K$_{3}$TlF$_{4}$ [Pm$\bar{3}$m] by derived from a calculation of effective masses (r2SCAN on HSE06's structure, without spin-orbit coupling) => r2SCAN ratio of the larger to the smaller of the average electron and hole effective masses 1.20